DFT results

| Formula | Symmetry | Case | Method | Remark | Result |
|---|---|---|---|---|---|
| BaLaAuSeS2 | No. 63 | n-type carriers | r2SCAN with spin–orbit coupling | - | Seebeck coefficient at 600 K (doping 1e+18 per cm³) -639 μV/K; Seebeck coefficient at 600 K (doping 1e+19 per cm³) -441 μV/K; Seebeck coefficient at 600 K (doping 1e+20 per cm³) -248 μV/K; Seebeck coefficient at 600 K (doping 1e+21 per cm³) -82 μV/K |
| AgMg2GaSe4 | I-42m | holes | HSE06 with spin–orbit coupling | - | Seebeck coefficient at 600 K (doping 1e+18 per cm³) 707 μV/K; Seebeck coefficient at 600 K (doping 1e+19 per cm³) 509 μV/K; Seebeck coefficient at 600 K (doping 1e+20 per cm³) 317 μV/K; Seebeck coefficient at 600 K (doping 1e+21 per cm³) 149 μV/K |
| ZrNiGe | No. 62 | n-type carriers | HSE06 with spin–orbit coupling | - | Seebeck coefficient at 600 K (doping 1e+18 per cm³) -30 μV/K; Seebeck coefficient at 600 K (doping 1e+19 per cm³) -30 μV/K; Seebeck coefficient at 600 K (doping 1e+20 per cm³) -37 μV/K; Seebeck coefficient at 600 K (doping 1e+21 per cm³) -72 μV/K |
| Ba3SbBO3 | No. 194 | n-type carriers | r2SCAN with spin–orbit coupling | - | Seebeck coefficient at 600 K (doping 1e+18 per cm³) -708 μV/K; Seebeck coefficient at 600 K (doping 1e+19 per cm³) -510 μV/K; Seebeck coefficient at 600 K (doping 1e+20 per cm³) -316 μV/K; Seebeck coefficient at 600 K (doping 1e+21 per cm³) -144 μV/K |
| Ag3In(AsO4)2 | C2/m | electrons | r2SCAN with spin–orbit coupling | The undoped crystal's own electrons and holes change the coefficient by 10 μV/K or more up to 10¹⁸ per cm³ at 900 K, and the second set's often at heavier doping and lower temperature too. Those values hang on the gap, and on giving electrons and holes the same relaxation time. r2SCAN usually makes a gap too narrow. HSE06 gives these bands a gap of 2.00 eV | Seebeck coefficient at 600 K (doping 1e+18 per cm³) -433 μV/K; Seebeck coefficient at 600 K (doping 1e+19 per cm³) -241 μV/K; Seebeck coefficient at 600 K (doping 1e+20 per cm³) -85 μV/K |
| ZrP2 | No. 62 | hole transport | r2SCAN with spin–orbit coupling | The undoped crystal's own electrons and holes change the coefficient by 10 μV/K or more up to 10²¹ per cm³ at 300 K, up to 10²¹ at 600 K and up to 10²¹ at 900 K, and the second set's often at heavier doping and lower temperature too. Those values, of which some even have their sign reversed, hang on the overlap, and on giving electrons and holes the same relaxation time. r2SCAN can close a real gap. HSE06 gives these bands no gap | Seebeck coefficient at 600 K (doping 1e+20 per cm³) -8 μV/K; Seebeck coefficient at 600 K (doping 1e+21 per cm³) -1 μV/K |
| MgTe | No. 160 | hole transport | HSE06 with spin–orbit coupling | - | Seebeck coefficient at 600 K (doping 1e+18 per cm³) 634 μV/K; Seebeck coefficient at 600 K (doping 1e+19 per cm³) 436 μV/K; Seebeck coefficient at 600 K (doping 1e+20 per cm³) 242 μV/K; Seebeck coefficient at 600 K (doping 1e+21 per cm³) 82 μV/K |
| AgPF6 | Fm-3m | holes | HSE06 with spin–orbit coupling | The holes are so heavy that they may hop rather than move in bands, which the calculation assumes | Seebeck coefficient at 600 K (doping 1e+18 per cm³) 863 μV/K; Seebeck coefficient at 600 K (doping 1e+19 per cm³) 664 μV/K; Seebeck coefficient at 600 K (doping 1e+20 per cm³) 466 μV/K; Seebeck coefficient at 600 K (doping 1e+21 per cm³) 266 μV/K |
| HfSn(PO4)2 | No. 12 | hole transport | r2SCAN with spin–orbit coupling | - | Seebeck coefficient at 600 K (doping 1e+18 per cm³) 725 μV/K; Seebeck coefficient at 600 K (doping 1e+19 per cm³) 527 μV/K; Seebeck coefficient at 600 K (doping 1e+20 per cm³) 331 μV/K; Seebeck coefficient at 600 K (doping 1e+21 per cm³) 146 μV/K |
| In4GeS4 | No. 205 | n-type carriers | HSE06 hybrid DFT | - | Seebeck coefficient at 600 K (doping 1e+18 per cm³) -358 μV/K; Seebeck coefficient at 600 K (doping 1e+19 per cm³) -174 μV/K; Seebeck coefficient at 600 K (doping 1e+20 per cm³) -52 μV/K |
| HgAs2 | No. 164 | n-type carriers | HSE06 with spin–orbit coupling | - | Seebeck coefficient at 600 K (doping 1e+18 per cm³) -122 μV/K; Seebeck coefficient at 600 K (doping 1e+19 per cm³) -279 μV/K; Seebeck coefficient at 600 K (doping 1e+20 per cm³) -157 μV/K; Seebeck coefficient at 600 K (doping 1e+21 per cm³) -61 μV/K |
| ScTiTaO6 | No. 102 | hole transport | HSE06 with spin–orbit coupling | - | Seebeck coefficient at 600 K (doping 1e+18 per cm³) 668 μV/K; Seebeck coefficient at 600 K (doping 1e+19 per cm³) 470 μV/K; Seebeck coefficient at 600 K (doping 1e+20 per cm³) 275 μV/K; Seebeck coefficient at 600 K (doping 1e+21 per cm³) 103 μV/K |